Q: What does r2SCAN give for TiNiGa in P-6m2?
A: The total spin moment is 0.88 μB per formula unit.